{"compound": "Fe4Ni15Rh", "space_group": "P4/mmm, no. 123", "method": "r2SCAN meta-GGA", "Fermi-level DOS projected onto Fe 3d orbitals (per eV per Fe atom)": 0.34, "Fermi-level DOS projected onto Ni 3d orbitals (per eV per Ni atom)": 0.73, "Fermi-level DOS projected onto Rh 4d orbitals (per eV per Rh atom)": 1.38}
{"compound": "CeUZn2Sb2O2", "space_group": "P4mm, no. 99", "method": "r2SCAN meta-GGA", "Fermi-level DOS projected onto Ce 5d orbitals (per eV per Ce atom)": 0.019, "Fermi-level DOS projected onto Ce 4f orbitals (per eV per Ce atom)": 0.053, "Fermi-level DOS projected onto U 6d orbitals (per eV per U atom)": 0.036, "Fermi-level DOS projected onto U 5f orbitals (per eV per U atom)": 0.31, "Fermi-level DOS projected onto Zn 3d orbitals (per eV per Zn atom)": 0.00, "Fermi-level DOS projected onto Sb 5s orbitals (per eV per Sb atom)": 0.00}
{"compound": "ZrBi2", "space_group": "C2/m, no. 12", "method": "r2SCAN+rVV10", "Fermi-level DOS projected onto Zr 4d orbitals (per eV per Zr atom)": 0.49, "Fermi-level DOS projected onto Bi 6s orbitals (per eV per Bi atom)": 0.013, "Fermi-level DOS projected onto Bi 6p orbitals (per eV per Bi atom)": 0.18}
{"compound": "TaCoZn2", "space_group": "P4mm", "method": "r2SCAN meta-GGA", "Fermi-level DOS projected onto Ta 5d orbitals (per eV per Ta atom)": 1.02, "Fermi-level DOS projected onto Co 3d orbitals (per eV per Co atom)": 0.37, "Fermi-level DOS projected onto Zn 3d orbitals (per eV per Zn atom)": 0.014}
{"compound": "Sr3Cu3Zn8", "space_group": "Immm, no. 71", "method": "r2SCAN meta-GGA", "Fermi-level DOS projected onto Sr 4d orbitals (per eV per Sr atom)": 0.67, "Fermi-level DOS projected onto Cu 3d orbitals (per eV per Cu atom)": 0.074, "Fermi-level DOS projected onto Zn 3d orbitals (per eV per Zn atom)": 0.007}
{"compound": "Ta4AuC2P", "space_group": "P-6m2, no. 187", "method": "r2SCAN meta-GGA", "Fermi-level DOS projected onto Ta 5d orbitals (per eV per Ta atom)": 0.52, "Fermi-level DOS projected onto Au 5d orbitals (per eV per Au atom)": 0.17, "Fermi-level DOS projected onto C 2p orbitals (per eV per C atom)": 0.093, "Fermi-level DOS projected onto P 3p orbitals (per eV per P atom)": 0.12}
{"compound": "Sc2Zn17", "space_group": "R-3m, no. 166", "method": "r2SCAN meta-GGA", "Fermi-level DOS projected onto Sc 3d orbitals (per eV per Sc atom)": 0.82, "Fermi-level DOS projected onto Zn 3d orbitals (per eV per Zn atom)": 0.006}
{"compound": "Y3Ni7Zn2", "space_group": "R-3m, no. 166", "method": "r2SCAN meta-GGA", "Fermi-level DOS projected onto Y 4d orbitals (per eV per Y atom)": 0.42, "Fermi-level DOS projected onto Ni 3d orbitals (per eV per Ni atom)": 0.45, "Fermi-level DOS projected onto Zn 3d orbitals (per eV per Zn atom)": 0.012}
{"compound": "Mg3Pd12In", "space_group": "P4/mmm", "method": "r2SCAN meta-GGA", "Fermi-level DOS projected onto Pd 4d orbitals (per eV per Pd atom)": 0.93, "Fermi-level DOS projected onto In 5s orbitals (per eV per In atom)": 0.21, "Fermi-level DOS projected onto In 5p orbitals (per eV per In atom)": 0.17}
{"compound": "La2Au3SnGe4", "space_group": "P-4m2, no. 115", "method": "r2SCAN meta-GGA", "Fermi-level DOS projected onto Ge 4p orbitals (per eV per Ge atom)": 0.36}
{"compound": "YNiRuP2", "space_group": "I-4m2, no. 119", "method": "r2SCAN meta-GGA", "Fermi-level DOS projected onto Y 4d orbitals (per eV per Y atom)": 0.53, "Fermi-level DOS projected onto Ni 3d orbitals (per eV per Ni atom)": 0.57, "Fermi-level DOS projected onto Ru 4d orbitals (per eV per Ru atom)": 0.87, "Fermi-level DOS projected onto P 3p orbitals (per eV per P atom)": 0.25}
{"compound": "Ca5RhPd2", "space_group": "Pbam", "method": "r2SCAN meta-GGA", "Fermi-level DOS projected onto Ca 3d orbitals (per eV per Ca atom)": 0.37, "Fermi-level DOS projected onto Rh 4d orbitals (per eV per Rh atom)": 0.19, "Fermi-level DOS projected onto Pd 4d orbitals (per eV per Pd atom)": 0.084}
{"compound": "Ba4TeI4", "space_group": "C2/m, no. 12", "method": "r2SCAN+rVV10", "Fermi-level DOS projected onto Ba 5d orbitals (per eV per Ba atom)": 0.90, "Fermi-level DOS projected onto Te 5s orbitals (per eV per Te atom)": 0.001, "Fermi-level DOS projected onto Te 5p orbitals (per eV per Te atom)": 0.035, "Fermi-level DOS projected onto I 5p orbitals (per eV per I atom)": 0.041}
{"compound": "Li2Mg2NiRhIn2", "space_group": "P-4m2, no. 115", "method": "r2SCAN meta-GGA", "Fermi-level DOS projected onto Ni 3d orbitals (per eV per Ni atom)": 0.59, "Fermi-level DOS projected onto Rh 4d orbitals (per eV per Rh atom)": 0.60, "Fermi-level DOS projected onto In 5s orbitals (per eV per In atom)": 0.058, "Fermi-level DOS projected onto In 5p orbitals (per eV per In atom)": 0.65}
{"compound": "Cu7Si", "space_group": "Fm-3m, no. 225", "method": "r2SCAN meta-GGA", "Fermi-level DOS projected onto Cu 3d orbitals (per eV per Cu atom)": 0.078, "Fermi-level DOS projected onto Si 3p orbitals (per eV per Si atom)": 0.40}
{"compound": "HfZrNiAs", "space_group": "P21/m, no. 11", "method": "r2SCAN meta-GGA", "Fermi-level DOS projected onto Hf 5d orbitals (per eV per Hf atom)": 0.56, "Fermi-level DOS projected onto Zr 4d orbitals (per eV per Zr atom)": 0.72, "Fermi-level DOS projected onto Ni 3d orbitals (per eV per Ni atom)": 0.36, "Fermi-level DOS projected onto As 4s orbitals (per eV per As atom)": 0.007, "Fermi-level DOS projected onto As 4p orbitals (per eV per As atom)": 0.063}
{"compound": "La2RuB10", "space_group": "Pbam, no. 55", "method": "r2SCAN meta-GGA", "Fermi-level DOS projected onto La 5d orbitals (per eV per La atom)": 0.16, "Fermi-level DOS projected onto La 4f orbitals (per eV per La atom)": 0.032, "Fermi-level DOS projected onto Ru 4d orbitals (per eV per Ru atom)": 0.26, "Fermi-level DOS projected onto B 2p orbitals (per eV per B atom)": 0.051}
{"compound": "VNiB3", "space_group": "Cmcm", "method": "r2SCAN meta-GGA", "Fermi-level DOS projected onto V 3d orbitals (per eV per V atom)": 0.83, "Fermi-level DOS projected onto Ni 3d orbitals (per eV per Ni atom)": 0.64, "Fermi-level DOS projected onto B 2p orbitals (per eV per B atom)": 0.10}
{"compound": "Mg3Rh4Al", "space_group": "P4/mmm", "method": "r2SCAN meta-GGA", "Fermi-level DOS projected onto Rh 4d orbitals (per eV per Rh atom)": 0.49, "Fermi-level DOS projected onto Al 3p orbitals (per eV per Al atom)": 0.26}
{"compound": "Y2AlSi2", "space_group": "P4/mbm, no. 127", "method": "r2SCAN meta-GGA", "Fermi-level DOS projected onto Y 4d orbitals (per eV per Y atom)": 0.40, "Fermi-level DOS projected onto Al 3p orbitals (per eV per Al atom)": 0.096, "Fermi-level DOS projected onto Si 3p orbitals (per eV per Si atom)": 0.15}
{"compound": "CoNiZn6", "space_group": "I4/mmm, no. 139", "method": "r2SCAN meta-GGA", "Fermi-level DOS projected onto Co 3d orbitals (per eV per Co atom)": 0.54, "Fermi-level DOS projected onto Ni 3d orbitals (per eV per Ni atom)": 0.35, "Fermi-level DOS projected onto Zn 3d orbitals (per eV per Zn atom)": 0.008}
{"compound": "NpRh2Si2", "space_group": "I4/mmm, no. 139", "method": "r2SCAN meta-GGA", "Fermi-level DOS projected onto Np 6d orbitals (per eV per Np atom)": 0.69, "Fermi-level DOS projected onto Np 5f orbitals (per eV per Np atom)": 0.48, "Fermi-level DOS projected onto Rh 4d orbitals (per eV per Rh atom)": 0.43, "Fermi-level DOS projected onto Si 3p orbitals (per eV per Si atom)": 0.25}
{"compound": "V2PtGa", "space_group": "P4/mmm", "method": "r2SCAN meta-GGA", "Fermi-level DOS projected onto V 3d orbitals (per eV per V atom)": 1.00, "Fermi-level DOS projected onto Pt 5d orbitals (per eV per Pt atom)": 0.46, "Fermi-level DOS projected onto Ga 4s orbitals (per eV per Ga atom)": 0.038, "Fermi-level DOS projected onto Ga 4p orbitals (per eV per Ga atom)": 0.23}
{"compound": "YZrCu4", "space_group": "P4/mmm, no. 123", "method": "r2SCAN meta-GGA", "Fermi-level DOS projected onto Y 4d orbitals (per eV per Y atom)": 0.42, "Fermi-level DOS projected onto Zr 4d orbitals (per eV per Zr atom)": 0.71, "Fermi-level DOS projected onto Cu 3d orbitals (per eV per Cu atom)": 0.049}
{"compound": "Au7GaAl2", "space_group": "C2/c, no. 15", "method": "r2SCAN meta-GGA", "Fermi-level DOS projected onto Au 5d orbitals (per eV per Au atom)": 0.075, "Fermi-level DOS projected onto Ga 4s orbitals (per eV per Ga atom)": 0.11, "Fermi-level DOS projected onto Ga 4p orbitals (per eV per Ga atom)": 0.29, "Fermi-level DOS projected onto Al 3p orbitals (per eV per Al atom)": 0.29}
{"compound": "Ba2InGe3", "space_group": "Cm, no. 8", "method": "r2SCAN meta-GGA", "Fermi-level DOS projected onto Ba 5d orbitals (per eV per Ba atom)": 0.49, "Fermi-level DOS projected onto In 5s orbitals (per eV per In atom)": 0.061, "Fermi-level DOS projected onto In 5p orbitals (per eV per In atom)": 0.47, "Fermi-level DOS projected onto Ge 4s orbitals (per eV per Ge atom)": 0.028, "Fermi-level DOS projected onto Ge 4p orbitals (per eV per Ge atom)": 0.25}
{"compound": "V6MnSi", "space_group": "Pm-3", "method": "r2SCAN meta-GGA", "Fermi-level DOS projected onto V 3d orbitals (per eV per V atom)": 0.66, "Fermi-level DOS projected onto Mn 3d orbitals (per eV per Mn atom)": 0.82, "Fermi-level DOS projected onto Si 3p orbitals (per eV per Si atom)": 0.086}
{"compound": "Sn3S", "space_group": "Pmm2, no. 25", "method": "r2SCAN+rVV10", "Fermi-level DOS projected onto Sn 5s orbitals (per eV per Sn atom)": 0.081, "Fermi-level DOS projected onto Sn 5p orbitals (per eV per Sn atom)": 0.31, "Fermi-level DOS projected onto S 3p orbitals (per eV per S atom)": 0.11}
{"compound": "LaMnSb3", "space_group": "Pbcm, no. 57", "method": "r2SCAN+rVV10", "Fermi-level DOS projected onto La 5d orbitals (per eV per La atom)": 0.24, "Fermi-level DOS projected onto La 4f orbitals (per eV per La atom)": 0.080, "Fermi-level DOS projected onto Mn 3d orbitals (per eV per Mn atom)": 0.31, "Fermi-level DOS projected onto Sb 5s orbitals (per eV per Sb atom)": 0.031, "Fermi-level DOS projected onto Sb 5p orbitals (per eV per Sb atom)": 0.28}
{"compound": "Hf2V3Ru", "space_group": "R-3m, no. 166", "method": "r2SCAN meta-GGA", "Fermi-level DOS projected onto Hf 5d orbitals (per eV per Hf atom)": 0.63, "Fermi-level DOS projected onto V 3d orbitals (per eV per V atom)": 0.81, "Fermi-level DOS projected onto Ru 4d orbitals (per eV per Ru atom)": 0.16}
{"compound": "Nb3In", "space_group": "Cmcm, no. 63", "method": "r2SCAN meta-GGA", "Fermi-level DOS projected onto Nb 4d orbitals (per eV per Nb atom)": 0.63, "Fermi-level DOS projected onto In 5s orbitals (per eV per In atom)": 0.019, "Fermi-level DOS projected onto In 5p orbitals (per eV per In atom)": 0.22}
{"compound": "Ir2Al8Si", "space_group": "C2/m", "method": "r2SCAN meta-GGA", "Fermi-level DOS projected onto Ir 5d orbitals (per eV per Ir atom)": 0.14, "Fermi-level DOS projected onto Al 3p orbitals (per eV per Al atom)": 0.16, "Fermi-level DOS projected onto Si 3p orbitals (per eV per Si atom)": 0.25}